According to HSE, GaTe [R-3m] has a high-frequency dielectric constant ε_∞ of 8.31, a RI of 2.88, a birefringence Δn of 0.384, an optical reflectivity at photon energies below E_g of 0.235 and an electronic contribution to the polarizability of 10.3 Å³ per formula unit. Experimentally, GaTe (C2/m) has an electronic permittivity of 6.2.
According to r²SCAN, titanite-type AlCaFO4Si has a high-frequency dielectric constant ε_∞ of 2.78, an ionic dielectric constant ε_ion of 6.28, a RI of 1.67, a birefringence Δn of 0.036, an optical reflectivity at photon energies below E_g of 0.063 and an electronic contribution to the polarizability of 7.65 Å³ per formula unit.